Calculations on L12 NbRu3 (Pm-3m) with r²SCAN yield a unit cell volume (Z = 1) of 58.21 Å³ and a volume per atom of 14.55 Å³.
Calculations on Sc5SiTe4 (I4/m) with r²SCAN yield a unit cell volume (Z = 2) of 493.4 Å³.
Calculations on Mg2C3 (Pnnm) with HSE06 yield a unit cell volume of 125.2 Å³ and a number of atoms in the cell of 10.
With PET-OMAD-S (machine-learned potential), we obtain for Ba2In (P-62m) a unit cell volume (9 atoms) of 391.8 Å³.
Calculations on wulfenite (PbMoO4) (I41/a) with r²SCAN+rVV10 yield a unit cell volume of 352.6 Å³ and a number of formula units Z of 4.
With CHGNet 0.3.0 (machine-learned potential), we obtain for KRbCo2O3 (R-3m) (remark: not the ground state) a unit cell volume (hexagonal axes) of 541.0 Å³, a number of formula units Z of 3 and a volume per atom of 25.76 Å³.
Calculations on ScVZn2 (P4/mmm) with SevenNet-l3i5 (machine-learned potential) yield a unit cell volume (4 atoms) of 64.56 Å³.
Calculations on Rb2NpPuSe4 (P2/m) with r²SCAN+rVV10 yield a unit cell volume of 255.1 Å³ and a number of atoms in the cell of 8.
With r²SCAN, we obtain for Y2IrPdAl4 (Amm2) a unit cell volume (16 atoms) of 304.8 Å³.
With r²SCAN, we obtain for Sr2NbMoO6 (P21/c) a unit cell volume (Z = 2) of 259.4 Å³.
With PBE, we obtain for MgGeO3 (C2/m) a unit cell volume (20 atoms) of 218.2 Å³ and a volume per atom of 10.91 Å³.
With MACE-MPA-0 (machine-learned potential), we obtain for Pt3Si2 (R-3m) a unit cell volume (hexagonal axes) of 493.5 Å³, a number of formula units Z of 6 and a volume per atom of 16.45 Å³.